Simulation summary

crystal  space group  case  theory  max. power factor/τ (T = 300 K) [×10¹⁰ W/(m K² s)]  max. power factor/τ (T = 600 K) [×10¹⁰ W/(m K² s)]  max. power factor/τ (T = 900 K) [×10¹⁰ W/(m K² s)]
Ga$_2$Ag$_2$SeS$_3$  C2  p-type transport  HSE06 + spin-orbit coupling  14  33  44